Simulation summary

[DFT (r2SCAN)] tungsten(VI) oxide (space group P4/nmm): % change in a per 1% change in cell volume = 0.16, percent change in lattice parameter c per 1% change in volume = 0.67